Calculated properties

BeSiAsP in I212121
functional: HSE06 + SOC
intrinsic charge-carrier density (ni, 900 K): 5.3e+15 per cm³

orthorhombic Sr3SnN in No. 65
functional: r2SCAN+rVV10
per-atom electron population of the occupied Sn(5s) states: 1.7
barycentre of the filled part of the Sn 5s band referenced to the Fermi energy: -6.90 eV
per-atom electron population of the occupied Sn(5p) states: 3.9
barycentre of the filled part of the Sn 5p band referenced to the Fermi energy: -1.49 eV
per-atom electron population of the occupied N(2p) states: 4.8
barycentre of the filled part of the N 2p band referenced to the Fermi energy: -1.61 eV

tetragonal ordered HfFeIrGa0.5Al0.5 in No. 115
functional: r²SCAN
bulk modulus B: 216 GPa

monoclinic GeNbSe in No. 12
functional: r2SCAN+rVV10
enthalpy of formation: -0.43 eV atom⁻¹

monoclinic Ba2MgCl6 in No. 14
functional: HSE06
theoretical minimum direct band gap: 6.99 eV

half-Heusler YPdSb in No. 216, hole carriers
functional: r2SCAN + SOC
remark: The undoped crystal's own electrons and holes change the coefficient by 10 μV/K or more up to 10¹⁸ per cm³ at 300 K, up to 10¹⁹ at 600 K and up to 10²⁰ at 900 K, and the second set's often at heavier doping and lower temperature too. Those values hang on the gap, and on giving electrons and holes the same relaxation time. HSE06 gives these bands a gap of 0.34 eV
thermoelectric power at 600 K and a carrier density of 1e+18 cm⁻³: 58 uV/K
thermoelectric power at 600 K and a carrier density of 1e+19 cm⁻³: 146 uV/K
thermoelectric power at 600 K and a carrier density of 1e+20 cm⁻³: 120 uV/K

cubic Ca3Co4As4 in No. 217
functional: r²SCAN
theoretical Eg: 0.00 eV

hexagonal AgMnS2 in No. 194, with the lattice vectors of AgNiS2
functional: v2-sregTM
theoretical Eg: 0.00 eV

monoclinic Li3Ba2NbN4 in No. 15, hole carriers
functional: r2SCAN + SOC
thermoelectric power at 600 K and a carrier density of 1e+18 cm⁻³: 803 uV/K
thermoelectric power at 600 K and a carrier density of 1e+19 cm⁻³: 604 uV/K
thermoelectric power at 600 K and a carrier density of 1e+20 cm⁻³: 406 uV/K
thermoelectric power at 600 K and a carrier density of 1e+21 cm⁻³: 209 uV/K

tetragonal Hf2Ni9Zn in No. 123
functional: r2SCAN + SOC
orbital moment per Hf atom (M ∥ c): -0.002 μ_B
Hf orbital moment for magnetization along the a axis: -0.002 μ_B

tetragonal ScTaAg in No. 129
functional: r²SCAN
minimum Ta–Ta interatomic distance: 2.76 Å
nearest-neighbour Sc–Ag distance: 2.90 Å

hexagonal Y3RhPd2Sn3 in No. 189
functional: r²SCAN
bulk modulus B: 107 GPa